Crystal, Space group, Functional, Remark, Result
trigonal Ti2W, "P-3m1, no. 164", r2SCAN, "The state that began with all its spins parallel has lost its moments, and lies 10.0 meV per spin above this order in r2SCAN, which is far less than parallel spins do in the model. So its spins don't follow the model, and none of these values can be relied on", Néel temperature 222 K; magnetic transition temperature from mean-field theory (MFT) 280 K; Weiss constant θ 75 K; spin-wave bandwidth 301 meV; maximum magnon propagation speed 59 km/s
clinopyroxene CaFeGe2O6, -, r2SCAN+U, -, Néel temperature 22 K; magnetic transition temperature from mean-field theory (MFT) 37 K; Weiss constant θ 17 K; spin-wave bandwidth 8.2 meV; maximum magnon propagation speed 1.0 km/s; minimum spin-wave velocity 0.80 km/s